| formula | theory | volume of the unit cell [Å³] | number of formula units Z |
|---|---|---|---|
| CaF2-type PtAl₂ | DFT-PBEsol | 205.8 | 4 |